Compound; Space group; Functional; Remark; Result
NaGaS2; I-42d, tetragonal; HSE06 hybrid DFT; -; "unit cell volume 369.1 Å³; number of formula units Z 4"
ScInGa2O6; R3, rhombohedral; PET-OMat-S (machine-learned potential); -; "cell volume (hexagonal axes) 337.9 Å³; number of atoms in the cell 30"
CeIr3Si2; Imma, orthorhombic; r2SCAN meta-GGA; -; conventional cell volume (Z = 4) 393.1 Å³
Re4S3Se4Te; Pm, monoclinic; rev-vdW-DF2; -; "unit cell volume 243.0 Å³; number of formula units Z 1; volume per atom 20.25 Å³"
ZrPt5Zn4; P4/mmm; r2SCAN meta-GGA; -; "unit cell volume (10 atoms) 148.6 Å³; volume per atom 14.86 Å³"
diarsenic tritelluride; Cm, monoclinic; rev-vdW-DF2; -; "unit cell volume 296.4 Å³; number of atoms in the cell 10; volume per atom 29.64 Å³"
NbS2Cl2; C2/m; HSE06+D3(BJ); -; "unit cell volume (Z = 4) 408.9 Å³; volume per atom 20.45 Å³"
Ca3Co2Cu2P4; P-3m1, trigonal; r2SCAN meta-GGA; -; "unit cell volume (11 atoms) 190.4 Å³; volume per atom 17.31 Å³"
BaSiN2; Cmce, orthorhombic; HSE06 hybrid DFT; -; "unit cell volume (32 atoms) 484.8 Å³; volume per atom 15.15 Å³"
Fe2Al; I4/mmm, tetragonal; r2SCAN meta-GGA; -; "unit cell volume 74.40 Å³; number of formula units Z 2"
body-centered cubic argon; -; rVV10; doubtful: two programs disagree under rVV10; "volume of the unit cell 70.63 Å³; number of atoms in the cell 2; volume per atom 35.31 Å³"
AgPd2Se3; P-3m1, trigonal; r2SCAN+rVV10; -; unit-cell volume (Z = 2) 240.4 Å³